Computed values

When Pt5Si2 (C2/c) is calculated with DFT-PBEsol, the E_form is -0.54 eV per atom.

We ran DFT-PBEsol on Cu2GeTe3 (Fdd2) and found that its E_form is -0.06 eV per atom. Measurements on Cu2GeTe3 (phase not stated) find a formation enthalpy of -92 kJ/mol, or -0.159 eV/atom (298 K, EMF).

When La6Sb2Se3S (C2) is calculated with r2SCAN-L (remark: doubtful: it includes the strain energy of another functional's geometry), the E_form is -1.95 eV per atom.

When ZnLaCa (I4mm) is calculated with DFT-PBEsol, the E_form is -0.15 eV per atom.